{"formula": "AlGaSc2O6", "sg": "P-6m2", "xc": "PW91", "unit cell volume [Å³]": 109.8, "number of formula units Z": 1}
{"formula": "NbS2", "sg": "I41/a", "xc": "MACE-MPA-0 (machine-learned potential)", "remark": "doubtful: it relaxed to a cell whose proportions differ from the given one's by over 8%", "unit cell volume [Å³]": 982.1, "number of atoms in the cell": 48}
{"formula": "Li2MgGa", "sg": "P63/mmc", "xc": "PBEsol", "unit cell volume [Å³]": 149.7, "number of formula units Z": 2}
{"formula": "Au3Li", "sg": "P4/mmm", "xc": "r²SCAN+SOC", "unit cell volume [Å³]": 65.03, "number of atoms in the cell": 4}